| Compound | Symmetry | Theory | Remark | Net magnetic moment [μB per formula unit] |
|---|---|---|---|---|
| hexagonal CsNa₂SrPt₆B₂ | P6/mmm | r2SCAN | - | 0.00 |
| orthorhombic LaTaON₂ | Imma | r2SCAN | - | 0.00 |
| trigonal Ti₆Sn₂C | P3̄m1 | r2SCAN | the magnetic order is undecided | 0.00 |
| GdRuPO | P4/nmm | PBE | - | 0.00 |
| orthorhombic NaAlS₂ | Pmc2₁ | HSEsol | - | 0.00 |
| tetragonal NiCoTeO₆ | P4₂nm | r2SCAN+U | - | 3.00 |
| orthorhombic Ga₃VO₆ | Pbca | r2SCAN+U | - | 0.00 |
| KGdCuO3 | C2/m | r2SCAN+U | - | 0.00 |
| orthorhombic Mg₃B₅C | Cmmm | r2SCAN | - | 0.00 |
| tetragonal CrAu₁₂Zn₃ | P4/mmm | r2SCAN | - | 4.53 |
| cubic La₂Fe₂O₇ | Fd3̄m | r2SCAN | - | 0.00 |
| cubic KVN₂ | Fd3̄m | r2SCAN | - | 0.00 |
| cubic CoIn | Pm3̄m | r2SCAN | another spin order may be lower | 0.78 |
| LaInGa2O6 | Pbcn | r2SCAN | - | 0.00 |
| tetragonal CuBe₂BS₄ | I4̄2m | HSE06 | - | 0.00 |
| cubic Ba₂FeSbO₆ | Fm3̄m | r2SCAN+U | - | 0.00 |